DFT results

At the r²SCAN+rVV10 level, SnPBr (space group P3m1) shows a unit cell volume (3 atoms) of 89.49 Å³ and a volume per atom of 29.83 Å³.
According to PET-OMat-S+D3(BJ) (machine-learned potential), Bi2Te3 (bismuth(III) telluride) (space group R-3m, #166) has a unit cell volume (hexagonal axes) of 507.7 Å³ and a number of atoms in the cell of 15.
At the PET-OMAD-S (machine-learned potential) level, MgWO4 (magnesium tungsten oxide) (space group Cmcm, #63) shows a unit cell volume (Z = 4) of 317.9 Å³.
According to rVV10, pyrite-type OsS2 (space group Pa-3) has a unit cell volume (12 atoms) of 188.5 Å³.
At the PET-OMat-S (machine-learned potential) level, K4ZnP2 (space group R-3m, #166) shows a unit cell volume (hexagonal axes) of 734.0 Å³ and a number of formula units Z of 3.
According to AM05, CaMgSe2 (space group P4/mmm) has a unit cell volume (4 atoms) of 93.45 Å³.
According to r2SCAN, cubic vanadium monocarbide has a unit cell volume (8 atoms) of 71.18 Å³.
According to MS2, CsLiCdS2 (space group P3m1) has a unit cell volume (5 atoms) of 130.2 Å³.